Computed values

1. TaAg₃Te₂Se₂ (Cmm2, No. 35): r2SCAN+rVV10 number of 5p electrons per tellurium atom in filled states 4.5, barycentre of the filled part of the Te 5p band referenced to the valence band edge E_v -2.62 eV, number of 4p electrons per selenium atom in filled states 4.6, barycentre of the filled part of the Se 4p band referenced to the valence band edge E_v -3.23 eV
2. PtNi₂Rb₂S₄ (Fmmm, No. 69): r2SCAN number of 3p electrons per sulfur atom in filled states 4.7, barycentre of the filled part of the S 3p band referenced to the valence band edge E_v -3.60 eV
3. CsMnF₄·2H₂O (C2/c, No. 15): r2SCAN+U number of 5p electrons per cesium atom in filled states 6.0, barycentre of the filled part of the Cs 5p band referenced to the valence band edge E_v -6.05 eV, number of 3d electrons per manganese atom in filled states 4.8, barycentre of the filled part of the Mn 3d band referenced to the valence band edge E_v -3.42 eV, number of 2p electrons per oxygen atom in filled states 5.1, barycentre of the filled part of the O 2p band referenced to the valence band edge E_v -4.09 eV
4. ZnAu₈ (Immm, No. 71): r2SCAN number of 5d electrons per gold atom in filled states 9.8, band center ε_5d − E_F of occupied Au states -4.49 eV, number of 3d electrons per zinc atom in filled states 10, band center ε_3d − E_F of occupied Zn states -7.80 eV
5. NASICON-type NaSn₂P₃O₁₂ (R3̄, No. 148): r2SCAN number of 2p electrons per oxygen atom in filled states 5.1, barycentre of the filled part of the O 2p band referenced to the valence band edge E_v -2.56 eV
6. GaIrYLa (Amm2, No. 38): r2SCAN number of 5d electrons per lanthanum atom in filled states 2.2, band center ε_5d − E_F of occupied La states -2.15 eV, number of 4f electrons per lanthanum atom in filled states 0.2, band center ε_4f − E_F of occupied La states -1.66 eV, number of 4d electrons per yttrium atom in filled states 1.9, band center ε_4d − E_F of occupied Y states -2.03 eV
7. La₂SbS₅ (Pbam, No. 55): r2SCAN number of 5d electrons per lanthanum atom in filled states 1.7, number of 4f electrons per lanthanum atom in filled states 0.2, band center ε_4f − E_F of occupied La states -2.15 eV, number of 5s electrons per antimony atom in filled states 1.7, band center ε_5s − E_F of occupied Sb states -9.00 eV, number of 5p electrons per antimony atom in filled states 2.3
8. Au₃PdBa₂Ge₄ (P4̄m2, No. 115): r2SCAN number of 5p electrons per barium atom in filled states 6.0, band center ε_5p − E_F of occupied Ba states -13.41 eV, number of 4d electrons per palladium atom in filled states 9.3, band center ε_4d − E_F of occupied Pd states -3.04 eV, number of 5d electrons per gold atom in filled states 9.6, band center ε_5d − E_F of occupied Au states -5.06 eV
9. Pt₂CaLiSi₂ (P3̄m1, No. 164): r2SCAN number of 5d electrons per platinum atom in filled states 9.1, band center ε_5d − E_F of occupied Pt states -4.07 eV, number of 3p electrons per silicon atom in filled states 3.1, band center ε_3p − E_F of occupied Si states -3.70 eV
10. ZrMg₆Y₂ (P6/mmm, No. 191): r2SCAN number of 4d electrons per yttrium atom in filled states 2.6, band center ε_4d − E_F of occupied Y states -1.25 eV, number of 4d electrons per zirconium atom in filled states 3.5, band center ε_4d − E_F of occupied Zr states -1.13 eV
11. LaO(NO3) (Pmmn): r2SCAN number of 5d electrons per lanthanum atom in filled states 1.1, barycentre of the filled part of the La 5d band referenced to the valence band edge E_v -2.20 eV, number of 4f electrons per lanthanum atom in filled states 0.2, barycentre of the filled part of the La 4f band referenced to the valence band edge E_v -1.03 eV, number of 2p electrons per nitrogen atom in filled states 1.8, barycentre of the filled part of the N 2p band referenced to the valence band edge E_v -8.36 eV
12. TlYb₂ (Pnma, No. 62): r2SCAN number of 6p electrons per thallium atom in filled states 2.3, band center ε_6p − E_F of occupied Tl states -1.47 eV
13. IrLa₂Te (R3m, No. 160): r2SCAN+rVV10 number of 5s electrons per tellurium atom in filled states 1.7, band center ε_5s − E_F of occupied Te states -11.17 eV, number of 5p electrons per tellurium atom in filled states 4.5, band center ε_5p − E_F of occupied Te states -2.80 eV
14. Ca2Pd5Ga5 (Pmmm): r2SCAN number of 4d electrons per palladium atom in filled states 9.4, band center ε_4d − E_F of occupied Pd states -3.28 eV, number of 4s electrons per gallium atom in filled states 1.1, band center ε_4s − E_F of occupied Ga states -6.87 eV, number of 4p electrons per gallium atom in filled states 2.3, band center ε_4p − E_F of occupied Ga states -3.36 eV
15. Er2Pd2In (P4/mbm): r2SCAN number of 5d electrons per erbium atom in filled states 2.0, band center ε_5d − E_F of occupied Er states -2.54 eV, number of 4d electrons per palladium atom in filled states 9.3, band center ε_4d − E_F of occupied Pd states -3.50 eV, number of 5s electrons per indium atom in filled states 1.2, band center ε_5s − E_F of occupied In states -5.71 eV
16. V₄SiSe₄S₄ (F4̄3m, No. 216): r2SCAN number of 3d electrons per vanadium atom in filled states 3.8, barycentre of the filled part of the V 3d band referenced to the valence band edge E_v -1.91 eV, number of 3p electrons per silicon atom in filled states 2.2, number of 4p electrons per selenium atom in filled states 4.6, barycentre of the filled part of the Se 4p band referenced to the valence band edge E_v -3.36 eV, number of 3p electrons per sulfur atom in filled states 4.5
17. IrBiAc₂O₈ (P1̄, No. 2): r2SCAN number of 6s electrons per bismuth atom in filled states 1.1, barycentre of the filled part of the Bi 6s band referenced to the valence band edge E_v -9.02 eV, number of 6p electrons per bismuth atom in filled states 1.1, barycentre of the filled part of the Bi 6p band referenced to the valence band edge E_v -4.47 eV, number of 6d electrons per actinium atom in filled states 1.0, barycentre of the filled part of the Ac 6d band referenced to the valence band edge E_v -3.06 eV
18. Ni₄YAs₂ (R3̄m, No. 166): r2SCAN number of 4p electrons per arsenic atom in filled states 3.9, band center ε_4p − E_F of occupied As states -4.82 eV
19. SnY₄Sb₂Se (P2/m, No. 10): r2SCAN+rVV10 number of 5s electrons per antimony atom in filled states 1.5, band center ε_5s − E_F of occupied Sb states -9.32 eV, number of 5p electrons per antimony atom in filled states 3.9, band center ε_5p − E_F of occupied Sb states -2.42 eV, number of 4p electrons per selenium atom in filled states 4.7, band center ε_4p − E_F of occupied Se states -4.25 eV
20. NiFe₂ScC (P4/mmm, No. 123): r2SCAN number of 2p electrons per carbon atom in filled states 3.6, band center ε_2p − E_F of occupied C states -5.14 eV
21. C₁₀H₁₂CuN₈S₂ (P2₁/c, No. 14): r2SCAN+rVV10 number of 3d electrons per copper atom in filled states 9.3, barycentre of the filled part of the Cu 3d band referenced to the valence band edge E_v -2.55 eV, number of 2p electrons per carbon atom in filled states 2.6, barycentre of the filled part of the C 2p band referenced to the valence band edge E_v -5.51 eV, number of 2p electrons per nitrogen atom in filled states 3.5, barycentre of the filled part of the N 2p band referenced to the valence band edge E_v -4.95 eV
22. C12H12NaO12Yb (C2221): r2SCAN+rVV10 number of 5d electrons per ytterbium atom in filled states 1.2, barycentre of the filled part of the Yb 5d band referenced to the valence band edge E_v -4.31 eV, number of 4f electrons per ytterbium atom in filled states 13, barycentre of the filled part of the Yb 4f band referenced to the valence band edge E_v -1.63 eV, number of 1s electrons per hydrogen atom in filled states 0.5, barycentre of the filled part of the H 1s band referenced to the valence band edge E_v -5.89 eV
23. Pd2Pt8Ge (C2/m): r2SCAN number of 4p electrons per germanium atom in filled states 2.6, band center ε_4p − E_F of occupied Ge states -5.51 eV
24. CuBaS₃ (P2₁, No. 4): r2SCAN+rVV10 number of 5p electrons per barium atom in filled states 6.0, band center ε_5p − E_F of occupied Ba states -12.47 eV, number of 3d electrons per copper atom in filled states 9.6, band center ε_3d − E_F of occupied Cu states -2.68 eV, number of 3p electrons per sulfur atom in filled states 4.8, band center ε_3p − E_F of occupied S states -3.02 eV
25. Ga₂InBa₈ (Imm2, No. 44): r2SCAN number of 4s electrons per gallium atom in filled states 1.7, band center ε_4s − E_F of occupied Ga states -5.28 eV, number of 4p electrons per gallium atom in filled states 3.4, band center ε_4p − E_F of occupied Ga states -0.72 eV
26. Ag₂BaTe₂ (Pnma, No. 62): r2SCAN+rVV10 number of 5p electrons per tellurium atom in filled states 5.1, barycentre of the filled part of the Te 5p band referenced to the valence band edge E_v -2.56 eV
27. C₁₂H₉BBr₆MoN₄O₂ (P1̄, No. 2): r2SCAN+rVV10 number of 4d electrons per molybdenum atom in filled states 4.9, barycentre of the filled part of the Mo 4d band referenced to the valence band edge E_v -2.03 eV, number of 2p electrons per boron atom in filled states 2.1, barycentre of the filled part of the B 2p band referenced to the valence band edge E_v -4.70 eV, number of 2p electrons per carbon atom in filled states 2.5, barycentre of the filled part of the C 2p band referenced to the valence band edge E_v -5.34 eV
28. Ag₃Ba₂Ge (Pmm2, No. 25): r2SCAN number of 4p electrons per germanium atom in filled states 3.8, band center ε_4p − E_F of occupied Ge states -1.59 eV
29. C₂₂H₂₄O₄S₂ (P1̄, No. 2): r2SCAN+rVV10 number of 3p electrons per sulfur atom in filled states 3.9, barycentre of the filled part of the S 3p band referenced to the valence band edge E_v -2.20 eV
30. Nb₉HfBa₄O₁₈ (P4/mmm, No. 123): r2SCAN number of 5p electrons per barium atom in filled states 5.9, band center ε_5p − E_F of occupied Ba states -13.57 eV, number of 5d electrons per hafnium atom in filled states 1.7, band center ε_5d − E_F of occupied Hf states -5.37 eV, number of 4d electrons per niobium atom in filled states 3.3, band center ε_4d − E_F of occupied Nb states -3.76 eV
31. RhLaSi₂ (Cmcm, No. 63): r2SCAN number of 5d electrons per lanthanum atom in filled states 2.2, band center ε_5d − E_F of occupied La states -2.57 eV, number of 4f electrons per lanthanum atom in filled states 0.2, band center ε_4f − E_F of occupied La states -1.85 eV, number of 4d electrons per rhodium atom in filled states 8.4, band center ε_4d − E_F of occupied Rh states -3.00 eV
32. Nb2W3Mo2 (C2/m): r2SCAN number of 4d electrons per niobium atom in filled states 4.2, band center ε_4d − E_F of occupied Nb states -2.43 eV, number of 5d electrons per tungsten atom in filled states 4.9, band center ε_5d − E_F of occupied W states -2.66 eV, number of 4d electrons per molybdenum atom in filled states 5.2, band center ε_4d − E_F of occupied Mo states -2.46 eV